Computed values

Q: What does HSE06+D3 give for P₄SO₇ (P1̄)?
A: The unit cell volume is 384.0 Å³ and the number of formula units Z is 2.

Q: What does PBEsol give for Sc₂LiAl₂ (P4/mbm)?
A: The unit cell volume is 197.6 Å³ and the number of formula units Z is 2.

Q: What does vdW-DF-cx give for AuInO₂ (R3̄m)?
A: The unit cell volume (hexagonal axes, Z = 3) is 176.6 Å³ and the volume per atom is 14.72 Å³.

Task: estimate the r2SCAN result for MoRh₂Pt (Ama2).
Answer: unit cell volume 230.6 Å³ and number of formula units Z 4